Crystal & Space group & Theory & Result \\
\hline
TlMo$_{2}$O$_{2}$Cl$_{7}$ & No. 2 & r2SCAN+U+rVV10 & second-order elastic constant C$_{11}$ 29.4 GPa; second-order elastic constant C$_{12}$ 8.2 GPa; second-order elastic constant C$_{13}$ 14.4 GPa; second-order elastic constant C$_{22}$ 35.8 GPa; second-order elastic constant C$_{23}$ 14.3 GPa; second-order elastic constant C$_{33}$ 28.9 GPa \\
MnCu$_{6}$Zn & No. 12 & DFT-r2SCAN & second-order elastic constant C$_{46}$ -4.7 GPa \\